Calculations on Ba₂ZnF₆ [P3̄m1] (+1.5% [0001] uniaxial strain) with r2SCAN meta-GGA yield an average electronic part of the relative permittivity of 2.568, a directionally averaged long-wavelength refractive index of 1.603 and a double refraction (n_e − n_o) of -0.003.

With DFT (PBEsol), we obtain for ordered In₀.₂Al₀.₈Sb [Cm] (remark: doubtful) an average electronic part of the relative permittivity of 12.80 and a directionally averaged long-wavelength refractive index of 3.577.